DFT results

Within DFT-r2SCAN, tetragonal Ba2NiAuN (P4/mmm, No. 123) (remark: metallic, and in good metals electrons carry most of the heat) is found to have a bulk-to-shear modulus ratio of 2.13, a vl of 3.65 km s⁻¹, a shear-wave speed cs of 1.96 km s⁻¹, a mean sound velocity vm of 2.19 km s⁻¹, a characteristic Debye temperature Θ of 227 K and a minimum lattice thermal conductivity κ_min of 0.51 W/m·K.
hexagonal La3Pd2ZnIn3 (P-62m, No. 189) was studied in DFT-r2SCAN (remark: metallic, and in good metals electrons carry most of the heat), where its bulk-to-shear modulus ratio equals 2.19, its vl equals 3.88 km s⁻¹, its shear-wave speed cs equals 2.07 km s⁻¹, its mean sound velocity vm equals 2.31 km s⁻¹, its characteristic Debye temperature Θ equals 238 K and its minimum lattice thermal conductivity κ_min equals 0.53 W/m·K.
Y4MgPt (F-43m) was studied in DFT-r2SCAN (remark: metallic, and in good metals electrons carry most of the heat), where its bulk-to-shear modulus ratio equals 2.45, its vl equals 3.88 km s⁻¹, its shear-wave speed cs equals 1.99 km s⁻¹, its mean sound velocity vm equals 2.23 km s⁻¹, its characteristic Debye temperature Θ equals 219 K and its minimum lattice thermal conductivity κ_min equals 0.48 W/m·K.
C14 Laves phase UNi2 was studied in DFT-r2SCAN (remark: metallic, and in good metals electrons carry most of the heat), where its bulk-to-shear modulus ratio equals 2.49, its vl equals 4.05 km s⁻¹, its shear-wave speed cs equals 2.07 km s⁻¹, its mean sound velocity vm equals 2.32 km s⁻¹, its characteristic Debye temperature Θ equals 285 K and its minimum lattice thermal conductivity κ_min equals 0.77 W/m·K.
Within DFT-r2SCAN, tetragonal LaPd2ZnAl (I-4m2, No. 119) (remark: metallic, and in good metals electrons carry most of the heat) is found to have a bulk-to-shear modulus ratio of 6.48, a vl of 3.99 km s⁻¹, a shear-wave speed cs of 1.43 km s⁻¹, a mean sound velocity vm of 1.62 km s⁻¹, a characteristic Debye temperature Θ of 179 K and a minimum lattice thermal conductivity κ_min of 0.52 W/m·K.
Within DFT-r2SCAN, monoclinic Cu2HgSnTeS3 (Cm, No. 8) is found to have a bulk-to-shear modulus ratio of 2.78, a vl of 3.97 km s⁻¹, a shear-wave speed cs of 1.96 km s⁻¹, a mean sound velocity vm of 2.20 km s⁻¹, a characteristic Debye temperature Θ of 229 K and a minimum lattice thermal conductivity κ_min of 0.54 W/m·K.
monoclinic K(H2SO4)(HSO4) (P21/c, No. 14) was studied in DFT-r2SCAN, where its bulk-to-shear modulus ratio equals 1.79, its vl equals 3.60 km s⁻¹, its shear-wave speed cs equals 2.04 km s⁻¹, its mean sound velocity vm equals 2.26 km s⁻¹, its characteristic Debye temperature Θ equals 290 K and its minimum lattice thermal conductivity κ_min equals 0.79 W/m·K.
Within DFT-r2SCAN, tetragonal LaRhPtGe2 (P4/nmm, No. 129) (remark: metallic, and in good metals electrons carry most of the heat) is found to have a bulk-to-shear modulus ratio of 2.43, a vl of 4.62 km s⁻¹, a shear-wave speed cs of 2.38 km s⁻¹, a mean sound velocity vm of 2.67 km s⁻¹, a characteristic Debye temperature Θ of 298 K and a minimum lattice thermal conductivity κ_min of 0.73 W/m·K.
Within DFT-r2SCAN, monoclinic Y5Si4 (P21/c, No. 14) (remark: metallic, and in good metals electrons carry most of the heat) is found to have a bulk-to-shear modulus ratio of 1.73, a vl of 5.55 km s⁻¹, a shear-wave speed cs of 3.17 km s⁻¹, a mean sound velocity vm of 3.53 km s⁻¹, a characteristic Debye temperature Θ of 367 K and a minimum lattice thermal conductivity κ_min of 0.81 W/m·K.
orthorhombic CoGa2TeO8 (Cmmm, No. 65) was studied in r2SCAN+U, where its bulk-to-shear modulus ratio equals 1.87, its vl equals 7.53 km s⁻¹, its shear-wave speed cs equals 4.20 km s⁻¹, its mean sound velocity vm equals 4.68 km s⁻¹, its characteristic Debye temperature Θ equals 646 K and its minimum lattice thermal conductivity κ_min equals 1.9 W/m·K.
orthorhombic Tl2UF6 (Immm, No. 71) was studied in r2SCAN+U, where its bulk-to-shear modulus ratio equals 4.82, its vl equals 2.72 km s⁻¹, its shear-wave speed cs equals 1.10 km s⁻¹, its mean sound velocity vm equals 1.24 km s⁻¹, its characteristic Debye temperature Θ equals 138 K and its minimum lattice thermal conductivity κ_min equals 0.38 W/m·K.
CaLaMg2Ge2 (P-3m1) was studied in DFT-r2SCAN (remark: metallic, and in good metals electrons carry most of the heat), where its bulk-to-shear modulus ratio equals 1.35, its vl equals 4.92 km s⁻¹, its shear-wave speed cs equals 3.00 km s⁻¹, its mean sound velocity vm equals 3.32 km s⁻¹, its characteristic Debye temperature Θ equals 344 K and its minimum lattice thermal conductivity κ_min equals 0.74 W/m·K.
Within r2SCAN+rVV10, monoclinic AuGe2Te2 (C2/c, No. 15) (remark: metallic, and in good metals electrons carry most of the heat) is found to have a bulk-to-shear modulus ratio of 2.66, a vl of 3.15 km s⁻¹, a shear-wave speed cs of 1.58 km s⁻¹, a mean sound velocity vm of 1.77 km s⁻¹, a characteristic Debye temperature Θ of 178 K and a minimum lattice thermal conductivity κ_min of 0.40 W/m·K.
Within DFT-r2SCAN, orthorhombic Hf2Co2Cu (Immm, No. 71) (remark: metallic, and in good metals electrons carry most of the heat) is found to have a bulk-to-shear modulus ratio of 3.15, a vl of 4.41 km s⁻¹, a shear-wave speed cs of 2.08 km s⁻¹, a mean sound velocity vm of 2.34 km s⁻¹, a characteristic Debye temperature Θ of 282 K and a minimum lattice thermal conductivity κ_min of 0.78 W/m·K.
Within DFT-r2SCAN, hexagonal Y3AgAu2In3 (P-62m, No. 189) (remark: metallic, and in good metals electrons carry most of the heat) is found to have a bulk-to-shear modulus ratio of 2.33, a vl of 3.92 km s⁻¹, a shear-wave speed cs of 2.05 km s⁻¹, a mean sound velocity vm of 2.29 km s⁻¹, a characteristic Debye temperature Θ of 240 K and a minimum lattice thermal conductivity κ_min of 0.55 W/m·K.
Within DFT-r2SCAN, V4Fe2N (Fd-3m) (remark: metallic, and in good metals electrons carry most of the heat) is found to have a bulk-to-shear modulus ratio of 1.53, a vl of 7.40 km s⁻¹, a shear-wave speed cs of 4.37 km s⁻¹, a mean sound velocity vm of 4.84 km s⁻¹, a characteristic Debye temperature Θ of 640 K and a minimum lattice thermal conductivity κ_min of 1.8 W/m·K.
BaIn2P2 (P63/mmc) was studied in r2SCAN+rVV10, where its bulk-to-shear modulus ratio equals 1.59, its vl equals 4.46 km s⁻¹, its shear-wave speed cs equals 2.61 km s⁻¹, its mean sound velocity vm equals 2.89 km s⁻¹, its characteristic Debye temperature Θ equals 284 K and its minimum lattice thermal conductivity κ_min equals 0.59 W/m·K.
tetragonal Mg5Hf (P4/mmm, No. 123) was studied in DFT-r2SCAN (remark: metallic, and in good metals electrons carry most of the heat), where its bulk-to-shear modulus ratio equals 1.50, its vl equals 4.98 km s⁻¹, its shear-wave speed cs equals 2.96 km s⁻¹, its mean sound velocity vm equals 3.28 km s⁻¹, its characteristic Debye temperature Θ equals 348 K and its minimum lattice thermal conductivity κ_min equals 0.77 W/m·K.
orthorhombic Mn3Fe3Ga2 (Pmmm, No. 47) was studied in DFT-r2SCAN (remark: metallic, and in good metals electrons carry most of the heat), where its bulk-to-shear modulus ratio equals 1.91, its vl equals 5.24 km s⁻¹, its shear-wave speed cs equals 2.91 km s⁻¹, its mean sound velocity vm equals 3.24 km s⁻¹, its characteristic Debye temperature Θ equals 410 K and its minimum lattice thermal conductivity κ_min equals 1.1 W/m·K.
orthorhombic Sr2GaSi (Amm2, No. 38) was studied in DFT-r2SCAN (remark: metallic, and in good metals electrons carry most of the heat), where its bulk-to-shear modulus ratio equals 1.30, its vl equals 4.56 km s⁻¹, its shear-wave speed cs equals 2.81 km s⁻¹, its mean sound velocity vm equals 3.10 km s⁻¹, its characteristic Debye temperature Θ equals 299 K and its minimum lattice thermal conductivity κ_min equals 0.59 W/m·K.
rhombohedral CaScMg2Pd4 (R-3m, No. 166) was studied in DFT-r2SCAN (remark: metallic, and in good metals electrons carry most of the heat), where its bulk-to-shear modulus ratio equals 3.05, its vl equals 4.14 km s⁻¹, its shear-wave speed cs equals 1.97 km s⁻¹, its mean sound velocity vm equals 2.22 km s⁻¹, its characteristic Debye temperature Θ equals 253 K and its minimum lattice thermal conductivity κ_min equals 0.66 W/m·K.
hexagonal Sc2BiSb (P63/mmc, No. 194) was studied in r2SCAN+rVV10 (remark: metallic, and in good metals electrons carry most of the heat), where its bulk-to-shear modulus ratio equals 1.70, its vl equals 4.30 km s⁻¹, its shear-wave speed cs equals 2.47 km s⁻¹, its mean sound velocity vm equals 2.74 km s⁻¹, its characteristic Debye temperature Θ equals 275 K and its minimum lattice thermal conductivity κ_min equals 0.58 W/m·K.
orthorhombic La3Rh3Zn (Cmcm, No. 63) was studied in DFT-r2SCAN (remark: metallic, and in good metals electrons carry most of the heat), where its bulk-to-shear modulus ratio equals 7.25, its vl equals 3.49 km s⁻¹, its shear-wave speed cs equals 1.19 km s⁻¹, its mean sound velocity vm equals 1.36 km s⁻¹, its characteristic Debye temperature Θ equals 143 K and its minimum lattice thermal conductivity κ_min equals 0.41 W/m·K.
monoclinic SnP7 (P21/c, No. 14) was studied in DFT-r2SCAN, where its bulk-to-shear modulus ratio equals 1.40, its vl equals 4.46 km s⁻¹, its shear-wave speed cs equals 2.70 km s⁻¹, its mean sound velocity vm equals 2.98 km s⁻¹, its characteristic Debye temperature Θ equals 316 K and its minimum lattice thermal conductivity κ_min equals 0.69 W/m·K.
hexagonal Ba4Sb2O9 (P63/m, No. 176) was studied in DFT-r2SCAN, where its bulk-to-shear modulus ratio equals 2.31, its vl equals 4.64 km s⁻¹, its shear-wave speed cs equals 2.43 km s⁻¹, its mean sound velocity vm equals 2.72 km s⁻¹, its characteristic Debye temperature Θ equals 310 K and its minimum lattice thermal conductivity κ_min equals 0.78 W/m·K.
cubic Sr6GeO8 (Fm-3m, No. 225) was studied in DFT-r2SCAN, where its bulk-to-shear modulus ratio equals 1.66, its vl equals 6.04 km s⁻¹, its shear-wave speed cs equals 3.49 km s⁻¹, its mean sound velocity vm equals 3.88 km s⁻¹, its characteristic Debye temperature Θ equals 451 K and its minimum lattice thermal conductivity κ_min equals 1.1 W/m·K.
tetragonal NbFeCo2 (P4/mmm, No. 123) was studied in DFT-r2SCAN (remark: metallic, and in good metals electrons carry most of the heat), where its bulk-to-shear modulus ratio equals 1.98, its vl equals 6.10 km s⁻¹, its shear-wave speed cs equals 3.35 km s⁻¹, its mean sound velocity vm equals 3.73 km s⁻¹, its characteristic Debye temperature Θ equals 471 K and its minimum lattice thermal conductivity κ_min equals 1.3 W/m·K.
Within DFT-r2SCAN, tetragonal Cu6TiNbSe8 (P-42m, No. 111) (remark: metallic, and in good metals electrons carry most of the heat) is found to have a bulk-to-shear modulus ratio of 1.78, a vl of 3.38 km s⁻¹, a shear-wave speed cs of 1.91 km s⁻¹, a mean sound velocity vm of 2.13 km s⁻¹, a characteristic Debye temperature Θ of 224 K and a minimum lattice thermal conductivity κ_min of 0.50 W/m·K.
hexagonal Nb4AuC2Sb (P-6m2, No. 187) was studied in DFT-r2SCAN (remark: metallic, and in good metals electrons carry most of the heat), where its bulk-to-shear modulus ratio equals 2.16, its vl equals 5.62 km s⁻¹, its shear-wave speed cs equals 3.01 km s⁻¹, its mean sound velocity vm equals 3.36 km s⁻¹, its characteristic Debye temperature Θ equals 401 K and its minimum lattice thermal conductivity κ_min equals 1.0 W/m·K.
monoclinic Sr5Ga6O14 (P21/c, No. 14) was studied in DFT-r2SCAN, where its bulk-to-shear modulus ratio equals 2.59, its vl equals 5.46 km s⁻¹, its shear-wave speed cs equals 2.76 km s⁻¹, its mean sound velocity vm equals 3.09 km s⁻¹, its characteristic Debye temperature Θ equals 377 K and its minimum lattice thermal conductivity κ_min equals 1.0 W/m·K.
Within DFT-r2SCAN, TiMn3Pd12 (P4/mmm) (remark: metallic, and in good metals electrons carry most of the heat) is found to have a bulk-to-shear modulus ratio of 2.71, a vl of 4.91 km s⁻¹, a shear-wave speed cs of 2.44 km s⁻¹, a mean sound velocity vm of 2.74 km s⁻¹, a characteristic Debye temperature Θ of 332 K and a minimum lattice thermal conductivity κ_min of 0.90 W/m·K.
Pt3Al7 (Im-3m) was studied in DFT-r2SCAN (remark: metallic, and in good metals electrons carry most of the heat), where its bulk-to-shear modulus ratio equals 2.09, its vl equals 5.44 km s⁻¹, its shear-wave speed cs equals 2.94 km s⁻¹, its mean sound velocity vm equals 3.28 km s⁻¹, its characteristic Debye temperature Θ equals 382 K and its minimum lattice thermal conductivity κ_min equals 0.96 W/m·K.